{"compound": "Rb2InMoF6", "space_group": "Fm-3m", "method": "r2SCAN+U", "electron effective mass [m₀]": 0.87}
{"compound": "YFeIrO6", "space_group": "P-31c", "method": "r2SCAN+U", "electron effective mass [m₀]": 1.00}
{"compound": "NaLi3Nb4O12", "space_group": "Im-3m", "method": "AK13", "remark": "doubtful", "electron effective mass [m₀]": 0.47}
{"compound": "As2SSe2", "space_group": "C2/m", "system": "at 2 GPa", "method": "HSE06+D3(BJ)", "electron effective mass [m₀]": 0.15}
{"compound": "Rb2SrSnO4", "space_group": "I-4", "method": "r2SCAN meta-GGA", "electron effective mass [m₀]": 0.44}
{"compound": "Rb2VOF5", "space_group": "I4mm", "method": "r2SCAN meta-GGA", "electron effective mass [m₀]": 23.00}
{"compound": "β-B6O", "method": "r2SCAN meta-GGA", "electron effective mass [m₀]": 0.35}
{"compound": "NO3Br", "space_group": "P212121", "method": "r2SCAN+rVV10", "electron effective mass [m₀]": 0.69}
{"compound": "NiH3IO6·6H2O", "space_group": "Pc", "method": "r2SCAN+rVV10", "electron effective mass [m₀]": 0.85}
{"compound": "CsRb2AsS4", "space_group": "I-42m", "method": "r2SCAN+rVV10", "electron effective mass [m₀]": 0.99}
{"compound": "Rb2CaMgF6", "space_group": "Fm-3m", "method": "HISS", "electron effective mass [m₀]": 0.49}
{"compound": "SbAsSe3", "space_group": "P21/m", "method": "r2SCAN+rVV10", "electron effective mass [m₀]": 0.31}
{"compound": "AgNa2YCl6", "space_group": "R3", "method": "TASK", "electron effective mass [m₀]": 1.03}
{"compound": "SrCrP2O7", "space_group": "P21/c", "method": "r2SCAN+U", "electron effective mass [m₀]": 12.00}
{"compound": "CaIn2SnO6", "space_group": "R3", "method": "r2SCAN meta-GGA", "electron effective mass [m₀]": 0.27}
{"compound": "RuP2O7", "space_group": "P-1", "method": "r2SCAN meta-GGA", "electron effective mass [m₀]": 6.30}
{"compound": "CsRbK2BeAs2", "space_group": "R3m", "method": "HISS", "electron effective mass [m₀]": 0.29}
{"compound": "Sr3NiO4", "space_group": "Pm-3m", "method": "TASK", "remark": "not the ground state; doubtful", "electron effective mass [m₀]": 1.44}
{"compound": "brookite TiO2", "space_group": "Pbca", "system": "shear strain of +2.25% between the [010] and [001] directions", "expt.": "unstrained TiO2 (anatase, I41/amd): electron mass = 1 m_e (approximate)", "method": "r2SCAN meta-GGA", "electron effective mass [m₀]": 1.41}
{"compound": "ZrSe2", "space_group": "P63mc", "method": "r2SCAN+rVV10", "electron effective mass [m₀]": 0.62}
{"compound": "ZrSi3C4", "space_group": "Amm2", "method": "DFT-LDA", "electron effective mass [m₀]": 0.46}
{"compound": "Ag2SeS3", "space_group": "Cc", "method": "r2SCAN meta-GGA", "remark": "doubtful", "electron effective mass [m₀]": 0.50}
{"compound": "BaCuSi2As3", "space_group": "Pnma", "method": "r2SCAN meta-GGA", "electron effective mass [m₀]": 0.32}
{"compound": "TlCdF3", "space_group": "R3c", "method": "r2SCAN meta-GGA", "electron effective mass [m₀]": 0.64}
{"compound": "K3Mn2Br5Cl2", "space_group": "I4/mmm", "method": "r2SCAN+U+rVV10", "electron effective mass [m₀]": 0.48}
{"compound": "Rb3Ce2NpS6", "space_group": "C2/m", "method": "r2SCAN+rVV10", "electron effective mass [m₀]": 0.80}
{"compound": "CdZn6Se7", "space_group": "R3m", "method": "r2SCAN+SOC", "electron effective mass [m₀]": 0.12}
{"compound": "K2MoOS3", "space_group": "Pnma", "method": "r2SCAN+rVV10", "electron effective mass [m₀]": 1.30}
{"compound": "SnPb2SiO8", "space_group": "Immm", "method": "r2SCAN meta-GGA", "electron effective mass [m₀]": 0.15}
{"compound": "CuCoIrO6", "space_group": "P31c", "method": "r2SCAN+U", "electron effective mass [m₀]": 3.80}
{"compound": "BaBeAsH", "space_group": "P4/nmm", "method": "r2SCAN meta-GGA", "electron effective mass [m₀]": 0.43}
{"compound": "Rb4Mn3Cl10", "space_group": "I4/mmm", "method": "r2SCAN+U+rVV10", "electron effective mass [m₀]": 1.50}